We ran DFT (r2SCAN) on Ge2S4F [P2_1/c] and found that its total magnetic moment per formula unit is 0.00 μB.